{"compound": "Rb4HIBr2", "space_group": "#10", "method": "SCAN+rVV10", "formation energy from the elements [eV per atom]": -1.55}
{"compound": "Cr3Mn5Li3O16", "space_group": "#8", "method": "r2SCAN+U", "energy above hull (E_hull) [meV/atom]": 12, "ρ [g/cm^3]": 4.30}
{"compound": "ZnIr2Y4", "space_group": "#166", "method": "r²SCAN", "zinc electric field gradient (Vzz) [×10²¹ V/m²]": -0.28, "EFG asymmetry parameter η at the Zn site": 0.00, "absolute value of the nuclear quadrupole coupling constant of zinc [MHz]": 0.823, "highest zero-field quadrupole resonance frequency of the Zn nuclei [MHz]": 0.247}
{"compound": "Mn3Nb2Sc", "space_group": "#123", "method": "r²SCAN", "mean Bader atomic volume of scandium [Å3]": 13.2, "mean Bader atomic volume of niobium [Å3]": 17.4, "mean Bader atomic volume of manganese [Å3]": 18.4}
{"compound": "CaSO4", "space_group": "#141", "method": "r²SCAN", "ab-plane effective electron mass [m_e]": 0.55, "effective mass of electrons along the crystallographic c axis [m_e]": 0.64}
{"compound": "PdFeTi2Sb2", "space_group": "#122", "system": "at 10 GPa", "method": "DD-RSH-CAM", "computed energy gap [eV]": 1.01}
{"compound": "MoMgF5", "space_group": "#15", "system": "Ca on the Mg site (CaMg), 1 in every 4 substituted", "method": "PBEsol", "remark": "not the ground state", "substitution energy E_sub [eV]": -1.41}
{"compound": "C6H3I2NSe3", "space_group": "#2", "system": "+3% [010] uniaxial strain", "method": "rVV10", "computed Eg^dir [eV]": 0.322}
{"compound": "V2Mg2O7", "space_group": "#12", "method": "PBEsol", "computed energy gap [eV]": 2.49}
{"compound": "η-Ni3Mo3C", "method": "r²SCAN", "molybdenum electric field gradient (Vzz) [×10²¹ V/m²]": 8.58, "EFG asymmetry parameter η at the Mo site": 0.90, "absolute value of the nuclear quadrupole coupling constant of molybdenum [MHz]": 4.56, "highest zero-field quadrupole resonance frequency of the Mo nuclei [MHz]": 1.23, "carbon electric field gradient (Vzz) [×10²¹ V/m²]": -0.08, "EFG asymmetry parameter η at the C site": 0.00}
{"compound": "Cu3InC", "space_group": "Pm-3m", "method": "HSE06", "computed energy gap [eV]": 0.00}
{"compound": "Tl3AgNa2S6", "space_group": "#12", "system": "biaxially strained by +0.75% in the (001) plane", "method": "HSE06", "computed energy gap [eV]": 1.01}
{"compound": "SnU3Rb3Se8", "space_group": "#166", "method": "r2SCAN+rVV10", "volume per atom [Å3/atom]": 33.0}
{"compound": "Au2O6S", "space_group": "#7", "method": "r²SCAN", "DOS effective mass md* of the conduction band [m_e]": 6.6, "effective density of states at the conduction band edge at 300 K [per cm³]": 4.3e+20, "spacing of the two lowest CBs [eV]": 0.00, "hole effective mass [m_e]": 7.4, "valence band DOS mass [m_e]": 7.1, "Nv at 300 K [per cm³]": 4.8e+20}
{"compound": "MoNbTiSi6", "space_group": "#3", "method": "optPBE-vdW", "DOS near EF (about ±0.2 eV) [states/eV per atom]": 0.347}
{"compound": "BeZnSe2", "space_group": "#33", "method": "r²SCAN", "volume per atom [Å3/atom]": 19.8}